At the LDA level, TaRhNi2 (P4/mmm) shows a lowest Γ-point phonon frequency excluding acoustic modes (imaginary reported as negative) of 129.0 cm⁻¹.
According to HSE06, MgRuNi2C (P4/mmm, No. 123) has a lowest Γ-point phonon frequency excluding acoustic modes (imaginary reported as negative) of 152.9 cm⁻¹.
According to r2SCAN+D3(BJ)-ATM, Ca2ZnO3 (Pnma, No. 62) has a lowest Γ-point phonon frequency excluding acoustic modes (imaginary reported as negative) of 79.61 cm⁻¹, an ε∞ (isotropic average) of 3.800 and a long-wavelength refractive index n∞ averaged over polarisation directions of 1.949.
According to r²SCAN, LuScCu2O2Te2 (P4mm, No. 99) has a lowest Γ-point phonon frequency excluding acoustic modes (imaginary reported as negative) of 44.02 cm⁻¹.
At the MACE-MPA-0 (machine-learned potential) level, BaIn2O2 (I41/amd) shows a lowest Γ-point phonon frequency excluding acoustic modes (imaginary reported as negative) of -252.1 cm⁻¹.
At the HSE06 level, CaBi2HfO6 (R3, No. 146) (-3.6% biaxial strain in the (0001) plane, other dimensions held) shows a lowest Γ-point phonon frequency excluding acoustic modes (imaginary reported as negative) of 76.43 cm⁻¹.
According to MACE-MPA-0 (machine-learned potential), ZrZnGa2 (P4/mmm, No. 123) has a lowest Γ-point phonon frequency excluding acoustic modes (imaginary reported as negative) of 107.6 cm⁻¹.
According to r²SCAN, CoAs2O6 (P-31m, No. 162) (remark: not the ground state) has a lowest Γ-point phonon frequency excluding acoustic modes (imaginary reported as negative) of 177.6 cm⁻¹.
At the MACE-MPA-0 (machine-learned potential) level, K2TiRuO6 (Amm2, No. 38) shows a lowest Γ-point phonon frequency excluding acoustic modes (imaginary reported as negative) of 73.88 cm⁻¹.
At the PET-OMat-S (machine-learned potential) level, SnNbGe2 (Pmc21) shows a lowest Γ-point phonon frequency excluding acoustic modes (imaginary reported as negative) of 55.30 cm⁻¹.
According to rVV10, Li2ThBr6 (P-31m, No. 162) has a lowest Γ-point phonon frequency excluding acoustic modes (imaginary reported as negative) of 42.11 cm⁻¹.
At the PET-OMAD-S (machine-learned potential) level, Ag2Ga3Al3 (R32) shows a lowest Γ-point phonon frequency excluding acoustic modes (imaginary reported as negative) of 47.04 cm⁻¹.